Simulation summary

tetragonal Dy2SnSe [I4_1/amd, no. 141] by r2SCAN (remark: 100% if the elements aren't told apart) => area fraction of the dominant facet family in the Wulff shape 67 %